Computed values

Sc₃MgPt₂ (space group Pmc2₁, no. 26) / DFT (r2SCAN) / modulus of rigidity 21.3 GPa / Young's modulus 59.3 GPa / transverse contraction ratio 0.39 / D_calc 7.59 g/cm³ / bulk modulus of elasticity 87.1 GPa / universal anisotropy index A^U 1.8
LaMgPt₂Ge₂ (space group P3̄m1, no. 164) / DFT (r2SCAN) / modulus of rigidity 43.7 GPa / Young's modulus 117 GPa / transverse contraction ratio 0.33 / D_calc 9.91 g/cm³ / bulk modulus of elasticity 112 GPa / universal anisotropy index A^U 0.72
calcium tantalum oxynitride (space group I4/mcm, no. 140) / r²SCAN shifted to the HSE06 gap / calculated absorption onset relative to the band gap 0.13 eV / direct optical absorption onset E_onset at 10 μm⁻¹ 3.01 eV / direct absorption coefficient at 589 nm 0.00 per μm / photovoltaic efficiency limit of a 0.5 μm film from direct optical transitions 11.8 %
Rb₂CdGeTe₄ (space group I4̄2m, no. 121), temperature: 300 / DFT (r2SCAN) / r2SCAN Boltzmann-transport lattice thermal conductivity κl along the best-conducting direction at 300 K 1.25 W m⁻¹ K⁻¹ / isotope-pure κph at T = 300 K, averaged over directions (BTE, r2SCAN) 0.77 W m⁻¹ K⁻¹ / fractional four-phonon contribution to the inverse lifetime of heat-carrying phonons at 300 K from Boltzmann transport theory at the r2SCAN level 12.4 % / phonon MFP at 50% of cumulative κL at 300 K from the Boltzmann transport equation with r2SCAN 11.8 nm / BTE-calculated LTC along the a axis at 300 K using r2SCAN 0.52 W m⁻¹ K⁻¹ / r2SCAN lattice thermal conductivity κL in the b direction at 300 K from the phonon Boltzmann equation 0.52 W m⁻¹ K⁻¹
N2O4 (space group P21/c) / r²SCAN+rVV10 / √⟨u²⟩ per Cartesian component for N at 0 K 0.069 Å / √⟨u²⟩ per Cartesian component for O at 0 K 0.085 Å
Ba₂FeIr₃O₁₂ (space group R3̄m, no. 166) / hybrid DFT (HSE06) / calculated smallest direct band-gap energy Eg,dir 0.54 eV
MgHgF6 (space group R-3) / hybrid DFT (HSE06) / calculated energy gap 2.4 eV
Mg₂GaSbO₆ (space group R3, no. 146) / DFT (r2SCAN) / Kurtz–Perry effective second-harmonic generation coefficient dKP 1.72 pm/V / largest second-harmonic generation d coefficient for all-parallel polarisations 2.96 pm/V / Miller's rule coefficient Δ 0.091 pm/V
Cmcm Sr2Ta2O7(010) on P-4m2 InGaP2(100) [zincblende (110)] / r²SCAN+rVV10 with HSE06 band edges / valence-band offset (Sr₂Ta₂O₇ minus InGaP₂) -3.37 eV / conduction-band offset (Sr₂Ta₂O₇ minus InGaP₂) -0.795 eV
D022 titanium trialuminide / DFT (r2SCAN) / ħω_p,a 4.5 eV / plasma energy along the c axis 4.1 eV
RbZn2(HPO4)(PO4) (space group P-1), interstitial Rb / r²SCAN with HSE06 band edges (remark: further charges may be stable) / ZPL position for hole capture by a center of charge 0 4.85 eV / Franck-Condon shift dFC for capture of a hole by a center of charge 0 2.88 eV / average phonon energy ⟨ħω⟩ for hole trapping at a defect of charge 0 38 meV / classical energy barrier for hole capture by multiphonon emission at charge 0 0.33 eV / Eem (radiative h⁺ capture, initial charge 0) 1.96 eV / luminescence band width at 300 K for capture of a hole by the defect with charge 0 0.99 eV
LaSn₃(110) [Pm3̄m]/ZnSnP₂(110) [I4̄2d] stack / r²SCAN+rVV10 / closest atomic contact across the interface 2.80 Å / interface dipole potential -1.46 eV
Mg₅MnSe₆ (space group C2/m, no. 12) / DFT (r2SCAN) / conduction-band effective mass at 13° from [101̄] 0.31 m₀ / electron mass transverse to that direction 0.32 m₀
GeOF₂ (space group C2/m, no. 12) / r²SCAN+rVV10 / ⟨V_Bader⟩(Ge) 7.2 Å3 / ⟨V_Bader⟩(O) 15.9 Å3 / ⟨V_Bader⟩(F) 14.3 Å3
chalcopyrite BeGeAs₂ / hybrid DFT (HSE06) / calculated smallest direct band-gap energy Eg,dir 1.69 eV
Heusler ScNi₂Sn (space group Fm3̄m, no. 225) / PBEsol with spin–orbit coupling / Tc (μ* = 0.10) 1.4 K / Tc (μ* = 0.16) 0.41 K
TiTaVIr (space group Pmmm) / DFT (r2SCAN) / bare plasma frequency ωpl 3.60 eV / root-mean-square Fermi velocity 3.79 ×10⁵ m/s / ρλ 16.4 ×10⁻¹⁶ Ω m² / minimum unscreened plasma frequency 3.41 eV / largest intraband plasma frequency 3.77 eV / ρλ product along the best axis 15.2 ×10⁻¹⁶ Ω m²
CaMg₇Si₈O₂₄ (space group P1, no. 1) / DFT (r2SCAN) / incompressibility 107 GPa
3R-AgScO₂, free carriers (electrons) / r²SCAN with spin–orbit coupling / maximum S²σ/τ at 300 K 4.7 ×10¹⁰ W/(m K² s) / maximum S²σ/τ at 600 K 13 ×10¹⁰ W/(m K² s) / maximum S²σ/τ at 900 K 34 ×10¹⁰ W/(m K² s)
Rb₂CuVO₄ (space group Cmc2₁, no. 36) / DFT (r2SCAN) / calculated smallest direct band-gap energy Eg,dir 2.19 eV
C₁₀H₁₈O₆ (space group P2₁/c, no. 14) / r²SCAN+rVV10 / elastic tensor component C44 12.6 GPa / elastic tensor component C55 13.3 GPa / elastic tensor component C66 5.9 GPa / elastic tensor component C15 3.2 GPa / elastic tensor component C25 -4.4 GPa / elastic tensor component C35 -10.0 GPa
Cs₂SnGeI₆ (space group Fm3̄m, no. 225) / r²SCAN+rVV10 / CBM effective mass 0.18 m₀
CsBBr₃ (space group Pnnm, no. 58) / r²SCAN+rVV10 / electron DOS mass mde 1.1 m₀ / CB effective density of states at 300 K 2.9e+19 cm⁻³ / energy offset of the second conduction band from the first 0.00 eV / hole eff. mass 4.2 m₀ / mdh* 6.6 m₀ / effective density of states at the valence band edge at 300 K 4.3e+20 cm⁻³
C14H14CuN4O6 (space group P-1) / r²SCAN+rVV10 / Weiss temperature -1.1 K